Simulation summary

[mBEEF] Mg5Pd4Pt (P4/mmm): volume = 15 Å³/atom
[r2SCAN+rVV10 with HSE06 band edges] GaTe on WSeS: electron barrier from the lower sheet into the upper = 0.445 eV
[r²SCAN] Ag2MgInF7 (Imma): strongest Raman line = 534 cm-1, strongest Raman line percent of area = 45, strongest Raman line efficiency = 32 ×10⁻⁹ per cm per sr, total Raman efficiency = 70 ×10⁻⁹ per cm per sr, mean electronic permittivity = 2.48
[HSE] VTc2O9 (Cmc21): sizes of the largest moments within atomic spheres (V) = 0.63 μB, sizes of the largest moments within atomic spheres (O) = 0.12 μB
[r²SCAN] SrSnB2S6 (R-3): highest phonon frequency = 873 cm-1, highest longitudinal phonon frequency at gamma = 873 cm-1, mean phonon frequency = 294 cm-1, Debye temperature of the mean phonon frequency = 565 K, widest phonon gap = 351 cm-1, zero point energy = 54.7 meV/atom
[r²SCAN] La2Pt3Al9 (C2/c): states at Fermi level with spin-orbit coupling = 0.35 per eV per atom, cohesive energy with spin-orbit coupling = 4.84 eV/atom
[r2SCAN with HSE06 band edges] paracelsian-type SrGa2Si2O8, Li_{Sr} center (remark: further charges may be stable): emission width at 300 K (electron capture at charge 0) = 0.78 eV
[r²SCAN] AgSn4(PO4)6 (P-1): mean phonon frequency (Ag) = 104 cm-1, mean phonon frequency (Sn) = 208 cm-1, mean phonon frequency (P) = 642 cm-1, mean phonon frequency (O) = 512 cm-1